DFT results

Q: What does r²SCAN+rVV10 give for Sr3Fe2O5 [Immm]?
A: The volume of the conventional unit cell is 285.4 Å³, the number of formula units Z is 2 and the volume per atom is 14.27 Å³.

Q: What does r2SCAN give for Pt3Ge [I4/mcm]?
A: The volume of the conventional unit cell is 244.4 Å³ and the number of atoms in the cell is 16.

Task: estimate the r2SCAN result for alpha-NaOH.
Answer: volume of the conventional unit cell (12 atoms) 125.8 Å³ and volume per atom 10.48 Å³

Q: What does r2SCAN give for hexagonal antiperovskite Ba3NSb [P63/mmc]?
A: The volume of the conventional unit cell is 333.1 Å³ and the number of atoms in the cell is 10.

Task: estimate the r2SCAN result for Ga(OH)F2 [Cc, No. 9].
Answer: volume of the conventional unit cell (Z = 4) 184.2 Å³ and volume per atom 9.210 Å³

Task: estimate the PBE result for antifluorite Mg2Sn.
Answer: volume of the conventional unit cell 314.7 Å³ and number of atoms in the cell 12

Q: What does MACE-MPA-0 (machine-learned potential) give for Pd4GeSi [P-6, No. 174]?
A: The volume of the conventional unit cell is 268.8 Å³, the number of atoms in the cell is 18 and the volume per atom is 14.94 Å³.

Task: estimate the PBEsol result for RuO2 [P42/mnm].
Answer: volume of the conventional unit cell 61.73 Å³ and number of formula units Z 2